First-principles data

1. NiPdGe in P4/nmm: r²SCAN cell volume V (Z = 2) 80.94 Å³
2. InN in F-43m: PBEsol cell volume (Z = 4) 124.0 Å³
3. InSnSb in P3m1, trigonal: r2SCAN+rVV10 cell volume V 86.31 Å³, number of formula units Z 1, volume per atom 28.77 Å³
4. FeB-type ThSi: PBE0 unit cell volume 193.6 Å³, number of formula units Z 4
5. PbAl2SnO6 in Amm2, orthorhombic: OFR2 unit cell volume 225.6 Å³, number of atoms in the cell 20
6. HfZr2N3 in Cm, monoclinic: PET-OMAD-S (machine-learned potential) unit cell volume 278.4 Å³, number of atoms in the cell 24
7. cubic Ba2CaWO6: PBEsol unit-cell volume (40 atoms) 590.0 Å³
8. LaAlSe2 in P21/m, monoclinic: PBEsol unit cell volume (8 atoms) 187.4 Å³, volume per atom 23.43 Å³
9. BaFe2Al9 in P6/mmm, hexagonal: PBEsol unit cell volume (12 atoms) 212.9 Å³
10. Tl6SI4 in P4/mnc: HSE06 cell volume 894.1 Å³, number of atoms in the cell 22, volume per atom 40.64 Å³
11. GeSi3C4 in P-4m2, tetragonal: PBEsol cell volume (8 atoms) 85.67 Å³, volume per atom 10.71 Å³
12. chalcopyrite AgInS2 in I-42d, tetragonal: PBE cell volume (16 atoms) 404.0 Å³
13. TiNbTa4C6 in C2/m, monoclinic: TM unit cell volume 261.4 Å³, number of formula units Z 2
14. PtBiSb in P213: SevenNet-0 (machine-learned potential) volume of the unit cell (Z = 4) 301.0 Å³
15. Nb3Co2Cu in P4/mmm: PBEsol volume of the conventional unit cell (6 atoms) 83.45 Å³
16. Re3CO in P-3m1, trigonal: r²SCAN unit-cell volume 119.0 Å³, number of atoms in the cell 10